Calculated properties

Cu2HgTiSe4 (I-42m) by r2SCAN (remark: without LO-TO splitting) => top zone-centre optical mode 322 cm-1